Bi2Co3O9 (#197) / r2SCAN / bulk modulus: 103 GPa
HfTi2Zr6 (#191) / r2SCAN / bulk modulus: 102 GPa
HgPbPd2 (#225) / r2SCAN / bulk modulus: 111 GPa
AsBrSr2 (#166) / r2SCAN+rVV10 / bulk modulus: 32 GPa
HgTi (#129) / r2SCAN / bulk modulus: 105 GPa
CaPt3Si2 (C2/m) / r2SCAN / bulk modulus: 142 GPa
CsSnBiBr6 (P312) / PET-OMat-S (machine-learned potential) / bulk modulus: 9 GPa
Al7Ni3 (#229) / PBEsol / bulk modulus: 123 GPa
O3Rb3Tl (#14) / r2SCAN / bulk modulus: 34 GPa
BiInTe2 (R3m) / r2SCAN+rVV10 / bulk modulus: 27 GPa
In2Pt2Zn (#164) / r2SCAN / bulk modulus: 134 GPa
Ta2WMoP4 (Pmm2) / PBEsol / bulk modulus: 230 GPa
Ag3Nb4 (#191), with the lattice vectors of Nb4Cu3 / r2SCAN / bulk modulus: 315 GPa
Mo2SSe2Te (#12) / PET-MAD-S 1.6+D3(BJ) (machine-learned potential) / bulk modulus: 39 GPa
As4Se3 (#166) / vdW-DF3-opt1 / bulk modulus: 52 GPa
Hf4Fe4Si7 (I4/mmm) / r2SCAN / bulk modulus: 170 GPa
AgAuCa2O4 (#12) / MACE-MPA-0 (machine-learned potential) / bulk modulus: 79 GPa
FrCs3At4 (Im-3m) / PBEsol / bulk modulus: 12 GPa
SnW31 (#225) / r2SCAN / bulk modulus: 313 GPa
CaInPd (#189) / r2SCAN+rVV10 / bulk modulus: 72 GPa
RuSb (#62) / PBEsol / bulk modulus: 165 GPa
CaPPd (#194) / PBEsol / bulk modulus: 89 GPa
Ag2Ru4TaW (#12) / PBEsol / bulk modulus: 271 GPa
CrF2O (#123) / LDA (remark: not the ground state) / bulk modulus: 157 GPa